Computed values

When orthorhombic Zn₄CuSc (space group Pmma) is calculated with r2SCAN, the n(Sc 3d) per atom summed over filled states is 2.2, the occupied Sc 3d band centre relative to E_F is -1.63 eV, the n(Cu 3d) per atom summed over filled states is 9.8, the occupied Cu 3d band centre relative to E_F is -3.59 eV, the n(Zn 3d) per atom summed over filled states is 10 and the occupied Zn 3d band centre relative to E_F is -7.44 eV.
When a (0001)-oriented surface of rhombohedral Au₃Cs (space group R3̄m) is calculated with r2SCAN+rVV10, the surface energy per unit area is 0.43 J m-2.
When ZrTiIr2 (space group P4/mmm) is calculated with r2SCAN, the on-site magnetic moment m_Zr is 0.09 μB.
We ran PBEsol on a (0 1 0)-oriented surface of triclinic PdNi₇Si₈ (space group P1̄) (non-spin-polarized) and found that its surface energy per unit area is 1.96 J m-2.